Calculated properties

The (010) surface of AgFeV2O7 in P-1 (ending in O over AgFeO2, O and O) was studied in r²SCAN+U, where its on-site magnetic moment μ of the outermost Fe atoms equals 3.87 Bohr magnetons.
Within r2SCAN, the (10-11) surface of Ba4RhO6 in R-3c (ending in half a plane of Rh over 2 O) is found to have an on-site magnetic moment μ of the outermost Rh atoms of 0.26 Bohr magnetons.
Within r2SCAN, the (001) surface of Gd2ZnO4 in C2/m (ending in O over Gd) is found to have an on-site magnetic moment μ of the outermost Gd atoms of 6.84 Bohr magnetons.
SnV2O6(10-12) surface in P-31m, no. 162 (terminated by O over V, O and O) was studied in r2SCAN, where its on-site magnetic moment μ of the outermost V atoms equals 0.01 Bohr magnetons.
HfZr2FeCu2Al3(010) surface in Amm2, no. 38 (terminated by Zr over Cu) was studied in r2SCAN, where its on-site magnetic moment μ of the outermost Fe atoms equals 1.08 Bohr magnetons.
Within r2SCAN, the (001) surface of FeNi3 in C2/m (ending in half a plane of Ni over Ni and Fe) is found to have an on-site magnetic moment μ of the outermost Ni atoms of 0.86 Bohr magnetons and an on-site magnetic moment μ of the outermost Fe atoms of 3.05 Bohr magnetons.